At the MACE-MPA-0 (machine-learned potential) level, FePd3Co2 [Pmm2] shows a volume of the conventional unit cell of 81.89 Å³ and a number of atoms in the cell of 6.
According to r2SCAN+U, PuCr2Ba3O9 [P-3m1] has a volume of the conventional unit cell of 202.7 Å³ and a number of formula units Z of 1.